Simulation summary

Within DFT (r2SCAN), C18Ga17Nb36P (space group P-6m2, no. 187) is found to have a total spin moment per formula unit of 0.00 μB.

Within DFT (r2SCAN), GeIn2Li4MgS4Te4 (space group P-42m, no. 111) is found to have a magnetic moment of 0.00 μB per formula unit.

Within hybrid DFT (HSE06), cobalt manganese nickel boride (Co2MnNiB2) (space group Fmm2, no. 42) (remark: another spin order may be lower) is found to have a total spin moment of 6.97 μB/formula unit.

Within r2SCAN+rVV10, barium zirconium telluride (BaZrTe3) (space group Pnma, no. 62) is found to have a magnetic moment of 0.00 μB/formula unit.

B6Ni13Pt8Si2 (space group Fm-3m, no. 225) was studied in DFT (r2SCAN) (remark: the magnetic order is undecided), where its magnetic moment per formula unit equals 0.00 μB.

Within rev-vdW-DF2, As2ITe (space group R-3m, no. 166) is found to have a total magnetic moment per formula unit of 0.00 μB.

mercury beryllium oxide (HgBeO2) (space group P42/mmc, no. 131) was studied in r2SCAN+rVV10, where its net magnetic moment equals 0.00 μB/formula unit.

Within r2SCAN+rVV10, ReN2Cl4 (space group I4/m) is found to have a magnetic moment per formula unit of 0.00 μB.

Ca7Au3 (space group P63mc) was studied in DFT (r2SCAN), where its total spin moment equals 0.00 μB per formula unit.

calcium hafnium oxide (Ca3Hf2O7) (space group Cmc21, no. 36) was studied in HSEsol, where its net moment equals 0.00 μB/formula unit.

Within r2SCAN+rVV10, Bi2BrLuO4 (space group P4/mmm, no. 123) is found to have a total spin moment per formula unit of 0.00 μB.

Cl4N2O4S5 (space group C2, no. 5) was studied in r2SCAN+D4, where its magnetic moment equals 0.00 μB/formula unit.

Within r2SCAN+U, yttrium manganese chromium oxide (YMnCrO5) (space group P21/c, no. 14) is found to have a magnetic moment of 6.0 μB/formula unit.

AgMnO2 (space group C2/m) was studied in DFT (r2SCAN), where its magnetic moment per formula unit equals 0.00 μB.

GeMoTe6 (space group C2/m, no. 12) was studied in r2SCAN+rVV10, where its net magnetic moment equals 1.05 μB/formula unit.

cesium lithium molybdenum fluoride (Cs2LiMoF6) (space group Fm-3m, no. 225) was studied in DFT (r2SCAN) (remark: other calculations of this phase find no net moment), where its M_tot per f.u. equals 3.0 μ_B.